DFT results

DFT-r2SCAN run on rutile ruthenium dioxide finished: maximum local moment m_max = 0.75 μ_B, saturation magnetisation μ_0M_s = 0.00 T, absolute spin polarisation at the Fermi level = 0.00 %, energy change from FM to the most stable non-FM ordering = -30.5 meV per magnetic atom
DFT (LDA) run on orthorhombic CuScSe₂ [Pmm2, no. 25], pressurized to 0.5 GPa finished: atomic volume = 21.8 Å³ per atom
DFT-r2SCAN run on monoclinic HgP₂ [Cm, no. 8] finished: calculated minimum vertical band gap = 0.974 eV
r2SCAN+rVV10 run on amorphous Sb38Ge25Te37 (remark: a learned potential made the glass) finished: mass density = 5.80 g/cm³